Ca3MgO4 (space group Cmmm) was studied in MACE-MPA-0 (machine-learned potential), where its unit cell volume (16 atoms) equals 208.9 Å³ and its volume per atom equals 13.06 Å³.
Within r²SCAN+D3(BJ), C14H12N2O4 (space group P-1) is found to have a unit cell volume of 293.1 Å³ and a number of formula units Z of 1.
LaCoC (space group P21/c, No. 14) was studied in GGA-PBEsol, where its unit cell volume (Z = 4) equals 180.9 Å³ and its volume per atom equals 15.07 Å³.
Within r²SCAN+D3(BJ), La3Sn (space group Pm-3m, No. 221) is found to have a unit cell volume of 125.3 Å³ and a number of formula units Z of 1.
Cs8Sn7PoI8O48 (space group C2, No. 5) was studied in r²SCANh, where its unit cell volume equals 2676 Å³, its number of atoms in the cell equals 144 and its volume per atom equals 18.58 Å³.
In5Al2Sb7 (space group I-4m2, No. 119) was studied in GGA-PBEsol, where its unit cell volume (Z = 2) equals 925.0 Å³.
Fr2TeCl6 (space group Fm-3m, No. 225) was studied in r²SCAN, where its unit cell volume (36 atoms) equals 1219 Å³.
BaSrCrF6 (space group Pmmm, No. 47) was studied in r²SCAN+U, where its unit cell volume (Z = 1) equals 186.3 Å³ and its volume per atom equals 20.70 Å³.